Computed values

With r2SCAN+D3(BJ), we obtain for a two-dimensional (2D) nanosheet of InTe [#194] (layer number N = 1) a cleavage energy of 0.23 J/m2. Calculations on Cd5Zr2S4Cl10 [#164] with HSE06+D3 yield a net magnetic moment of 0.00 μB/atom.